Computed values

SiTi (I-4m2, no. 119) was studied in PET-MAD-S 1.6 (machine-learned potential), where its cell volume V (Z = 2) equals 63.07 Å³. ScBiS3 (R3c) was studied in r²SCAN, where its cell volume V (hexagonal axes, 30 atoms) equals 719.9 Å³.